First-principles data

r2SCAN+U run on CdMn2P4O14 (space group P-1) finished: net moment = 0.00 μB/formula unit
r2SCAN+rVV10 run on Cd6K12Te11 (space group Cm) finished: net moment = 0.00 μB/formula unit